DFT results

DFT-PBEsol predicts that rhombohedral KIrTe2 [R-3m] has a heat of formation of -0.5 eV/atom.
DFT-r2SCAN predicts that monoclinic Ba3CuRu2O9 [C2/m] has an elastic tensor component C11 of 226 GPa, an elastic tensor component C12 of 93.3 GPa, an elastic tensor component C13 of 80.6 GPa, an elastic tensor component C22 of 287 GPa, an elastic tensor component C23 of 89.8 GPa and an elastic tensor component C33 of 270 GPa.
r²SCAN+rVV10 gives amorphous Ge0.37Te0.36Se0.27 (remark: a learned potential made the glass) a volumetric mass density of 4.978 g/cc, an elastic modulus of 21.712 GPa, a mean number of nearest neighbours of 2.760, an avg. bond length of 2.552 Å and a ΔEf of -0.048 eV/atom.
r²SCAN with HSE06 band edges gives S_N in zinc-blende AlN a (1+/0) level relative to the valence band maximum of 4.47 eV and a (1+/0) level's depth below the conduction band minimum of 0.08 eV.
rev-vdW-DF2 gives tetragonal YCo2SiP [I4mm] a heat of formation of -1.0 eV/atom.
r²SCAN with HSE06 band edges gives Mg_Li in monoclinic Li3Zn2SbO6 [C2/m] (4g site at (0, 0.33, 0), under growth conditions most favorable to the defect) (remark: further charges may be stable) an E_form at the VBM (q = +1) of -2.48 eV and an E_form at the VBM (q = -1) of 6.30 eV.
DFT-PBEsol predicts that monoclinic ordered Mg0.25Zn0.5Hg0.25S0.25Se0.75 [Pm] has an aggregate compressional wave velocity VP of 3.979 km s⁻¹, a transverse wave speed cT in a polycrystalline solid of 1.934 km s⁻¹ and a θD from the mean sound velocity of 224.4 K.
r²SCAN+rVV10 shifted to the HSE06 gap gives orthorhombic C7H5N5O3 [Pnma] a n (E ∥ a, λ = 589 nm) of 2.23, a refractive index nb at 589 nm of 1.50 and a refractive index along the c axis at 589 nm of 3.05.
DFT-r2SCAN predicts that orthorhombic Li2PO2N [Cmc2_1] has a highest phonon frequency ω_max of 1188 1/cm, a maximum ωLO(Γ) of 1188 1/cm, a phonon band centre of 524 1/cm, a Debye temperature θD from the average phonon frequency of 1005 K, a max. phononic bandgap width of 59 1/cm and a phonon zero-point energy EZP of 97.4 meV/atom.
r²SCAN with HSE06 band edges predicts that Li_Zn in cubic Ca3Zn3Te2O12 [Ia-3d] (in the growth limit that most favours this defect) (remark: further charges may be stable) has a defect formation energy at mid-gap of 0.52 eV.
r²SCAN+rVV10 predicts that orthorhombic CsBa2I5 [Immm] has a principal component of the electric field gradient at the cesium site of -2.88 ×10²¹ V/m², an asymmetry parameter of the electric field gradient at Cs of 0.43, a Cs NQCC (absolute value) of 0.239 MHz, a maximum cesium nuclear quadrupole resonance (NQR) frequency of 0.050 MHz, a principal component of the electric field gradient at the barium site of -4.51 ×10²¹ V/m² and an asymmetry parameter of the electric field gradient at Ba of 0.74.
DFT-r2SCAN predicts that tetragonal CaMgSn6 [P4/mmm] (remark: metallic, and in good metals electrons carry most of the heat) has a bulk modulus divided by modulus of rigidity of 3.56, a longitudinal speed of sound of 3.32 km s⁻¹, a sound velocity vT (shear mode) of 1.50 km s⁻¹, an average sound speed v_avg of 1.69 km s⁻¹, a θD of 170 K and an amorphous limit of the lattice thermal conductivity of 0.40 W/(m K).
HISS gives trigonal MoReGaC [P-3m1] a DOS within ~0.2 eV of EF of 0.507 states/eV per atom.
DFT-r2SCAN predicts that hexagonal Mg2Ti3O8 [P6_3mc] has a clamped-ion permittivity ε∞ computed with the r2SCAN functional of 4.58.
DFT-r2SCAN predicts that the (Ge_Si + Sc_Si) complex in 4H-SiC (remark: at or just beyond a band edge in HSE06) has a (1+/0) level relative to the valence band maximum of -0.19 eV.
DFT-r2SCAN gives a (11-20) slab of rhombohedral ordered MgTe0.5Se0.5 [R3m] a surface IP of 6.0 eV.
r²SCAN+rVV10 gives monoclinic CsVH2Cl8 [C2/m] a ⟨V_Bader⟩(Cs) of 37.1 Å³, a ⟨V_Bader⟩(V) of 7.7 Å³, a ⟨V_Bader⟩(H) of 3.4 Å³ and a ⟨V_Bader⟩(Cl) of 30.1 Å³.
r²SCAN+rVV10 predicts that fcc Ni(110)/orthorhombic PtGe2(110) has an ideal work of separation of 3.33 J m⁻², a shortest interfacial contact distance of 2.28 Å and a contact potential difference Φ(Ni) − Φ(PtGe2) of -0.144 eV.
r²SCAN+U predicts that tetragonal AlVSbO6 [P4_2nm] (temperature: 600 K) has a Λ_median of heat-carrying phonons of 28 nm, a median group velocity of heat-carrying phonons of 4.5 km s⁻¹ and a thermal-conductivity-weighted median phonon lifetime of 6.7 ps.
DFT-r2SCAN gives monoclinic CaBiCuS3 [P2_1/m] a bulk modulus divided by modulus of rigidity of 2.29, a longitudinal speed of sound of 4.27 km s⁻¹, a sound velocity vT (shear mode) of 2.24 km s⁻¹, an average sound speed v_avg of 2.51 km s⁻¹, a θD of 265 K and an amorphous limit of the lattice thermal conductivity of 0.61 W/(m K).
r²SCAN+rVV10 shifted to the HSE06 gap gives C12H8O2 [P21/c] a n∞ of 2.49, an ion-clamped dielectric constant of 6.18, a Δn (long-wavelength limit) of 1.705, a 589 nm birefringence of 5.784 and an absorption threshold for vertical transitions at α = 1 μm⁻¹ of 1.85 eV.
r²SCAN with spin–orbit coupling gives rhombohedral Rb3AuTe2 [R-3c] a hole-band spin splitting of 0.00 meV, a valence-band spin-splitting strength αv of 0.00 eV Å, a spin splitting ΔCB of 0.00 meV and a conduction-band spin-splitting constant α of 0.00 eV Å.
DFT-r2SCAN predicts that monoclinic ErTmW2N6 [C2/c] has a conduction-band effective mass of 1.70 m_e.
r²SCAN shifted to the HSE06 gap predicts that Rb3Ca2F7 [I4/mmm] has an absorption threshold for vertical transitions at α = 1 μm⁻¹ of 8.31 eV, a computed absorption edge offset above Eg of 0.10 eV, an absorption threshold for vertical transitions at α = 10 μm⁻¹ of 9.71 eV, an α at 589 nm (direct transitions only) of 0.00 per μm and an ideal solar cell efficiency η (thickness L = 0.5 μm, direct absorption) of 0.0 %.
DFT-r2SCAN gives monoclinic La2PdPtO5 [P2/m] a magnetic moment of 0.0 μ_B/atom.
r²SCAN+rVV10 predicts that C12H6CdF2N2O4 [C2/c] (remark: without LO-TO splitting) has a highest optical phonon frequency at Γ of 3247 1/cm.
r²SCAN+rVV10 predicts that monoclinic C14H8Li2O4 [P2_1/c] has a heat of formation of -0.5 eV/atom.
r²SCAN+rVV10 predicts that monoclinic SiSe [C2] has a density of states at the Fermi level of 0.028 per eV per atom.
r²SCAN shifted to the HSE06 gap gives BaLa2PdO5 [P4/mbm] a n∞ of 2.16, an ion-clamped dielectric constant of 4.66, a 589 nm refractive index of 2.22, a Δn (long-wavelength limit) of 0.046, a 589 nm birefringence of 0.056 and an Abbe number (νd) of 28.
DFT-r2SCAN predicts that orthorhombic Mg2NbRh2 [Cmmm] has a reflectivity at 450 nm of 59 %, a reflectivity at 550 nm of 57 %, a reflectivity at 633 nm of 63 % and a reflectivity at 650 nm of 63 %.
r²SCAN+rVV10 gives tetragonal Cs2LiAgCl4 [P4mm] an energy above the hull (EAH) of 9 meV/atom, an atomization energy per atom of 3.32 eV/atom and a ρ_calc of 3.71 g/cc.
perturbation theory (r²SCAN) predicts that orthorhombic Na2SiSe3 [Cmc2_1] has an optical dielectric constant (AMSET input) of 4.1.